Calculated properties

According to r²SCAN+rVV10, SbAlO₃ in R3m has a unit-cell volume (hexagonal axes) of 169.0 Å³ and a number of atoms in the cell of 15.

According to HSE06, ScMo₂O₆ in P4₂/mnm has a volume of the conventional unit cell of 204.5 Å³ and a number of formula units Z of 2.

According to r2SCAN, CsCl-type LaAg in Pm-3m has a unit cell volume (Z = 1) of 55.57 Å³.

At the SevenNet-l3i5 (machine-learned potential) level, Ta₃Al₃C₅ in P6₃/mmc shows a cell volume of 248.5 Å³, a number of formula units Z of 2 and a volume per atom of 11.29 Å³.

According to RPBE, PbVO₂(SeO₃)F in Pbca (remark: it relaxed far from the starting structure) has a cell volume V of 1260 Å³, a number of formula units Z of 8 and a volume per atom of 17.50 Å³.

At the PBEsol level, Zn₂SiO₄ (zinc orthosilicate) in I4̄2m shows a cell volume of 171.8 Å³ and a number of formula units Z of 2.

According to HSE06, RuS2 in P42/mnm has a unit-cell volume of 101.7 Å³ and a number of formula units Z of 2.

At the PET-OMat-S (machine-learned potential) level, MnSb (manganese monoantimonide) in P6₃/mmc shows a volume of the conventional unit cell (Z = 2) of 80.55 Å³.

According to MACE-MPA-0 (machine-learned potential), Mg2La3LuO8 in Amm2 has a unit cell volume (28 atoms) of 372.1 Å³ and a volume per atom of 13.29 Å³.

At the SevenNet-l3i5 (machine-learned potential) level, LuAlSi₂O₇ in C2/c shows a volume of the unit cell (Z = 4) of 504.2 Å³.

At the r²SCAN+rVV10 level, orthorhombic SiS2 in Ibam shows a conventional cell volume of 292.0 Å³ and a number of formula units Z of 4.

At the BLYP level, NiAuAgIn in F4̄3m shows a volume of the unit cell of 291.7 Å³ and a number of formula units Z of 4.